Simulation summary

When BaMn2O3 [Immm] is calculated with r2SCAN, the mean-field estimate of the ordering temperature is 393 K.
We ran r2SCAN on F9 Hg2 Li1 Rb3 [P-3m1] and found that its mean-field estimate of the ordering temperature is 301 K, its Curie–Weiss θ is 273 K and its magnon band width is 1260 meV.
We ran r2SCAN on Cr2 Ir1 Rh1 [Pmm2] and found that its mean-field estimate of the ordering temperature is 1240 K and its Curie–Weiss θ is -1320 K.
When Mg1 O10 V4 [P-1] is calculated with r2SCAN+U, the mean-field estimate of the ordering temperature is 26 K, the Curie–Weiss θ is 26 K and the magnon band width is 27 meV.
When Al1 F6 Fr1 Mn1 [Imma] is calculated with r2SCAN+U, the mean-field estimate of the ordering temperature is 26 K, the Curie–Weiss θ is -26 K, the magnon band width is 2.7 meV, the spin-wave velocity along the fastest direction is 1.5 km/s and the smallest spin wave velocity is 0.19 km/s.
In the lab, NaNiF3 (orthorhombic, Pnma) shows a Curie-Weiss temperature of -280 K. When post-perovskite sodium nickel trifluoride is calculated with r2SCAN+U, the mean-field estimate of the ordering temperature is 40 K and the Curie–Weiss θ is -19 K.
When K1 Mn1 Sb1 [P4/nmm] is calculated with r2SCAN, the mean-field estimate of the ordering temperature is 808 K, the Curie–Weiss θ is -1380 K and the magnon band width is 89 meV.